First-principles data

When LiTi2S4 (space group P-3m1, no. 164) is calculated with vdW-DF-cx, the total spin moment is 0.00 μB/formula unit.
When BaCdTi2O6 (space group Pmc2_1, no. 26) is calculated with r2SCAN, the magnetic moment is 0.00 μB/formula unit.
When Ba3WN4 (space group I-43m, no. 217) is calculated with r2SCAN, the net magnetic moment is 0.00 μB per formula unit.
We ran HSE06 on MgBe3TiB3P3O18 (space group P-6c2, no. 188) and found that its magnetic moment is 0.00 μB per formula unit.